Formula & Symmetry & Functional & Result \\
\hline
calcium zinc oxide (Ca3ZnO4) & P63mc, No. 186 & DFT (r2SCAN) & unit-cell volume 242.2 Å³; number of atoms in the cell 16 \\
titanium molybdenum carbide (Ti2Mo2C3) & R-3m, No. 166 & hybrid DFT (HSE06) & volume of the unit cell (hexagonal axes) 236.3 Å³; number of formula units Z 3 \\
nickel sulfide (Ni3S) & Cmcm, No. 63 & DFT (PBEsol) & unit cell volume (Z = 4) 179.9 Å³ \\
zinc-blende beryllium selenide & - & DFT (r2SCAN) & cell volume V 138.2 Å³; number of atoms in the cell 8; volume per atom 17.27 Å³ \\